| formula | space group | functional | result |
|---|---|---|---|
| C7H2Cl3N | No. 14 | r2SCAN+rVV10 | N-site V_zz -1.57 ×10²¹ V/m²; η_Q(N) 0.93; abs(C_Q) for N 0.777 MHz; N NQR frequency ν_NQR (highest line) 0.764 MHz |
| intermetallic TaPdAu4 | No. 12 | r2SCAN meta-GGA | Ta-site V_zz -8.45 ×10²¹ V/m²; η_Q(Ta) 0.95; abs(C_Q) for Ta 647 MHz; Ta NQR frequency ν_NQR (highest line) 125 MHz; Pd-site V_zz 5.67 ×10²¹ V/m²; η_Q(Pd) 0.73 |
| C6H4Cl3CsN2O3 | No. 11 | r2SCAN+rVV10 | Cs-site V_zz -3.50 ×10²¹ V/m²; η_Q(Cs) 0.46; abs(C_Q) for Cs 0.291 MHz; Cs NQR frequency ν_NQR (highest line) 0.061 MHz |
| Li6HgI8 (lithium mercury iodide) | No. 225 | r2SCAN+rVV10 | Li-site V_zz -0.006 ×10²¹ V/m²; η_Q(Li) 0.85; abs(C_Q) for Li 0.0055 MHz; Li NQR frequency ν_NQR (highest line) 0.0031 MHz; Hg-site V_zz 0.00 ×10²¹ V/m² |
| Cs2LiRhCl6 (cesium lithium rhodium chloride) | No. 164 | r2SCAN+rVV10 | Cs-site V_zz 4.63 ×10²¹ V/m²; η_Q(Cs) 0.00; abs(C_Q) for Cs 0.384 MHz; Cs NQR frequency ν_NQR (highest line) 0.082 MHz; Li-site V_zz 0.036 ×10²¹ V/m²; η_Q(Li) 0.00 |
| BaLaSi (barium lanthanum silicide) | No. 62 | r2SCAN meta-GGA | Ba-site V_zz -4.87 ×10²¹ V/m²; η_Q(Ba) 0.35; abs(C_Q) for Ba 27.8 MHz; Ba NQR frequency ν_NQR (highest line) 14.2 MHz; La-site V_zz -8.81 ×10²¹ V/m²; η_Q(La) 0.78 |
| Fe3O2F2 | No. 51 | r2SCAN+U | O-site V_zz -1.02 ×10²¹ V/m²; η_Q(O) 0.98; abs(C_Q) for O 0.634 MHz; O NQR frequency ν_NQR (highest line) 0.168 MHz |
| Rb2BeTiSe4 (rubidium beryllium titanium selenide) | No. 70 | r2SCAN+rVV10 | Rb-site V_zz 2.39 ×10²¹ V/m²; η_Q(Rb) 0.56; abs(C_Q) for Rb 7.72 MHz; Rb NQR frequency ν_NQR (highest line) 4.06 MHz; Be-site V_zz -0.075 ×10²¹ V/m²; η_Q(Be) 0.13 |
| intermetallic HfCo3Al2 | No. 164 | r2SCAN meta-GGA | Hf-site V_zz 2.12 ×10²¹ V/m²; η_Q(Hf) 0.98; abs(C_Q) for Hf 172 MHz; Hf NQR frequency ν_NQR (highest line) 33.1 MHz |
| intermetallic LaNiRhGa | No. 160 | r2SCAN meta-GGA | La-site V_zz -13.9 ×10²¹ V/m²; η_Q(La) 0.00; abs(C_Q) for La 69.4 MHz; La NQR frequency ν_NQR (highest line) 14.9 MHz; Ni-site V_zz 4.72 ×10²¹ V/m²; η_Q(Ni) 0.00 |
| CuGaTe4Cl4 | No. 14 | r2SCAN+rVV10 | Cu-site V_zz 0.90 ×10²¹ V/m²; η_Q(Cu) 0.75; abs(C_Q) for Cu 4.79 MHz; Cu NQR frequency ν_NQR (highest line) 2.61 MHz; Ga-site V_zz 5.40 ×10²¹ V/m²; η_Q(Ga) 0.28 |
| BiFeTaO6 (bismuth iron tantalum oxide) | No. 102 | r2SCAN+U | Ta-site V_zz -11.2 ×10²¹ V/m²; η_Q(Ta) 0.87; abs(C_Q) for Ta 860 MHz; Ta NQR frequency ν_NQR (highest line) 169 MHz |
| LaNi6Sn6 | Immm | r2SCAN meta-GGA | La-site V_zz -4.96 ×10²¹ V/m²; η_Q(La) 0.11; abs(C_Q) for La 24.7 MHz; La NQR frequency ν_NQR (highest line) 5.28 MHz |
| C14H13NO5 | No. 2 | r2SCAN+rVV10 | N-site V_zz -2.54 ×10²¹ V/m²; η_Q(N) 0.13; abs(C_Q) for N 1.25 MHz; N NQR frequency ν_NQR (highest line) 0.982 MHz |
| Y2Ir2Ga3 | C2/m | r2SCAN meta-GGA | Y-site V_zz -8.65 ×10²¹ V/m²; η_Q(Y) 0.41 |
| intermetallic Hf8FeZn2 | No. 12 | r2SCAN meta-GGA | Fe-site V_zz 1.92 ×10²¹ V/m²; η_Q(Fe) 0.94; Zn-site V_zz 2.13 ×10²¹ V/m²; η_Q(Zn) 0.87; abs(C_Q) for Zn 6.27 MHz; Zn NQR frequency ν_NQR (highest line) 1.70 MHz |